Simulation summary

Task: estimate the r2SCAN result for Cr₃Fe₂Si₂ (R3m, rhombohedral).
Answer: R at λ = 450 nm 56 %, R at λ = 550 nm 58 %, R at λ = 633 nm 57 % and R at λ = 650 nm 57 %

Q: What does r2SCAN give for Ba5LaO6 (C2/m)?
A: The R at λ = 450 nm is 8 %, the R at λ = 550 nm is 5 %, the R at λ = 633 nm is 2 % and the R at λ = 650 nm is 2 %.

Task: estimate the r2SCAN result for Rh₅In₆ (Immm, orthorhombic).
Answer: R at λ = 450 nm 42 %, R at λ = 550 nm 48 %, R at λ = 633 nm 51 % and R at λ = 650 nm 52 %

Q: What does r2SCAN give for Sc6SnP2S3 (C2/m)?
A: The R at λ = 450 nm is 34 %, the R at λ = 550 nm is 37 %, the R at λ = 633 nm is 39 % and the R at λ = 650 nm is 38 %.

Task: estimate the r2SCAN result for Ti₃Fe₂Ga (P4/mmm, tetragonal).
Answer: R at λ = 450 nm 50 %, R at λ = 550 nm 52 %, R at λ = 633 nm 55 % and R at λ = 650 nm 55 %

Task: estimate the r2SCAN result for W₂IrPt (Pmm2, orthorhombic).
Answer: R at λ = 450 nm 53 %, R at λ = 550 nm 52 %, R at λ = 633 nm 50 % and R at λ = 650 nm 50 %

Task: estimate the r2SCAN result for CuAgZn (P4/nmm).
Answer: R at λ = 450 nm 52 %, R at λ = 550 nm 91 %, R at λ = 633 nm 94 % and R at λ = 650 nm 94 %

Task: estimate the r2SCAN result for NbNi₃Ga₂ (P4/mmm, tetragonal).
Answer: R at λ = 450 nm 47 %, R at λ = 550 nm 44 %, R at λ = 633 nm 43 % and R at λ = 650 nm 45 %

Q: What does r2SCAN give for Y₈CAs₃S₃ (R3̄m, rhombohedral)?
A: The R at λ = 450 nm is 28 %, the R at λ = 550 nm is 25 %, the R at λ = 633 nm is 18 % and the R at λ = 650 nm is 17 %.

Task: estimate the r2SCAN result for epsilon-Cu3Sb (Pmmn).
Answer: R at λ = 450 nm 63 %, R at λ = 550 nm 65 %, R at λ = 633 nm 64 % and R at λ = 650 nm 64 %

Task: estimate the r2SCAN result for Zr₂PdCu₃Al₂ (P3m1, trigonal).
Answer: R at λ = 450 nm 47 %, R at λ = 550 nm 49 %, R at λ = 633 nm 49 % and R at λ = 650 nm 48 %

Task: estimate the r2SCAN result for PtCu₂Sn₈ (C2/m, monoclinic).
Answer: R at λ = 450 nm 66 %, R at λ = 550 nm 68 %, R at λ = 633 nm 69 % and R at λ = 650 nm 69 %

Task: estimate the r2SCAN result for TaNb₁₂Sn₃ (Pmmm, orthorhombic).
Answer: R at λ = 450 nm 55 %, R at λ = 550 nm 57 %, R at λ = 633 nm 60 % and R at λ = 650 nm 61 %

Task: estimate the r2SCAN result for Sc2Zr2BiSb (I4mm).
Answer: R at λ = 450 nm 42 %, R at λ = 550 nm 39 %, R at λ = 633 nm 47 % and R at λ = 650 nm 48 %

Q: What does r2SCAN+rVV10 give for YSe₃ (Cmcm, orthorhombic)?
A: The R at λ = 450 nm is 37 %, the R at λ = 550 nm is 67 %, the R at λ = 633 nm is 69 % and the R at λ = 650 nm is 69 %.

Task: estimate the r2SCAN result for Ba₂LaPtO₆ (Fm3̄m, cubic).
Answer: R at λ = 450 nm 14 %, R at λ = 550 nm 12 %, R at λ = 633 nm 10 % and R at λ = 650 nm 10 %